Simulation summary

MACE-MPA-0 (machine-learned potential) gives scandium orthotantalate in Cmmm a unit cell volume (Z = 2) of 146.0 Å³ and a volume per atom of 12.17 Å³.

PBEsol+D3(BJ) gives bismuth tellurium chloride in P63mc a unit cell volume (Z = 2) of 179.9 Å³.

r²SCAN gives HgZn3Te2Se2 in Cm a unit cell volume of 434.8 Å³ and a number of formula units Z of 2.

GGA-PBEsol gives UPtCu4 in F-43m a unit cell volume (24 atoms) of 332.7 Å³.

GGA-PBEsol predicts that M-terbium orthotantalate has a unit cell volume (Z = 4) of 294.2 Å³.

r2SCAN+rVV10 gives cobalt metastannate in R-3 a unit cell volume (hexagonal axes) of 337.2 Å³, a number of atoms in the cell of 30 and a volume per atom of 11.24 Å³.

TPSS gives Cd2MgS2Te in Imm2 a unit cell volume of 338.8 Å³ and a number of formula units Z of 2.

r²SCAN predicts that TlIn3S5 in C2/m has a unit cell volume of 875.5 Å³ and a number of atoms in the cell of 36.